Calculated properties

- NaMnAs (P4/nmm, No. 129), couplings: orders-hse06, transition: Néel, kelvin: 300: HSE06 fit to orders, Monte Carlo (remark: classical, and 498 K with the quantum factor) Néel temperature by the fit to orders in HSE06 351 K